1. AgMg₃C₄O₁₂ in C2, No. 5, at T = 600 K: DFT-r2SCAN frequency below which phonons contribute 50% of κL in 100 nm grains 76 1/cm, frequency below which phonons contribute 90% of κL in 100 nm grains 256 1/cm
2. Ag2MgGeS4 in Pmn21, at 300 K: DFT-r2SCAN frequency below which phonons contribute 50% of κL in 100 nm grains 37 1/cm, frequency below which phonons contribute 90% of κL in 100 nm grains 173 1/cm
3. ZnCr2O6 in C2/m, at 300 K: r2SCAN+U frequency below which phonons contribute 50% of κL in 100 nm grains 109 1/cm, frequency below which phonons contribute 90% of κL in 100 nm grains 628 1/cm
4. germanium monosulfide (GeS) in P6₃mc, No. 186, at T = 300 K: r2SCAN+rVV10 frequency below which phonons contribute 50% of κL in 100 nm grains 73 1/cm, frequency below which phonons contribute 90% of κL in 100 nm grains 117 1/cm